Within r2SCAN, HfNiCuIn [F-43m] (-3% biaxial strain in the (001) plane, other dimensions held) is found to have a lowest ω_opt(Γ) (< 0 if imaginary) of 151.0 cm⁻¹.
MoWZr [I4mm, tetragonal] was studied in PBEsol, where its lowest ω_opt(Γ) (< 0 if imaginary) equals 168.5 cm⁻¹, its basal-plane resistivity due to electron-phonon scattering at 300 K equals 7.523 μΩ-cm, its c-axis electron-phonon resistivity at 300 K equals 15.65 μΩ-cm, its dimensionless electron–phonon coupling λel-ph equals 0.312 and its electron mean free path at 300 K equals 10.64 nm.
RbScO2 [P63/mmc] (+2% uniaxial strain along [1-100]) was studied in PBEsol, where its lowest ω_opt(Γ) (< 0 if imaginary) equals 69.36 cm⁻¹, its average high-frequency dielectric constant equals 4.123 and its mean long-wavelength refractive index equals 2.031.
YBrCl2 [P1] was studied in LDA, where its lowest ω_opt(Γ) (< 0 if imaginary) equals 42.01 cm⁻¹.
Within PET-OMAD-S (machine-learned potential), As2Ga6N3P [P31m, trigonal] is found to have a lowest ω_opt(Γ) (< 0 if imaginary) of 76.35 cm⁻¹.
HISSr [P63mc, hexagonal] was studied in r2SCAN, where its lowest ω_opt(Γ) (< 0 if imaginary) equals 39.25 cm⁻¹.
Within r2SCAN, hexagonal Gd2O3 [P-3m1, trigonal] (biaxial ε∥ = -1.2%, (10-10) plane) is found to have a lowest ω_opt(Γ) (< 0 if imaginary) of 105.7 cm⁻¹.
Within PBEsol, CSi7 [Amm2, orthorhombic] (applied [100]–[001] shear of +1.12%) is found to have a lowest ω_opt(Γ) (< 0 if imaginary) of 83.01 cm⁻¹.